AgZnPO$_4$ [I$\bar{4}$] by GGA-PBEsol => volume of the conventional unit cell (14 atoms) 196.2 Å³, volume per atom 14.02 Å³
Na2SrBi3ReO13 [P-3] by vdW-DF-cx => volume of the conventional unit cell 620.8 Å³, number of atoms in the cell 40
Ti [Fm$\bar{3}$m] by PW91 => cell volume 69.04 Å³, number of atoms in the cell 4
Sc$_3$CP [Cmcm] by HSE06 => unit cell volume 330.8 Å³, number of atoms in the cell 20, volume per atom 16.54 Å³
MgSnO2I2 [Pmm2] by PBE+D3(BJ) => volume of the conventional unit cell 133.1 Å³, number of formula units Z 1, volume per atom 22.18 Å³
K2NiF4-type Ca$_2$GeO$_4$ [I4/mmm] by r²SCAN => conventional cell volume 162.9 Å³, number of formula units Z 2
Pb$_2$BiNbO$_6$ [P4/mmm] by GGA-PBE => cell volume (10 atoms) 159.1 Å³
K$_4$ThS$_4$ [C2/m] by HSE06 => unit-cell volume 601.4 Å³, number of formula units Z 2
Rb$_2$NiFeCl$_6$ [P4/mmm] by r2SCAN+U+rVV10 => unit cell volume (Z = 1) 234.3 Å³
Ti$_{11}$ReB$_{24}$ [R$\bar{3}$m] by r²SCAN => unit-cell volume (hexagonal axes, 108 atoms) 915.8 Å³, volume per atom 8.480 Å³
Nb$_2$RuCo [P4/mmm] by r2SCAN+rVV10 => conventional cell volume 59.02 Å³, number of atoms in the cell 4
Ba$_2$AgWO$_6$ [C2/m] by r²SCAN => volume of the conventional unit cell (20 atoms) 292.4 Å³, volume per atom 14.62 Å³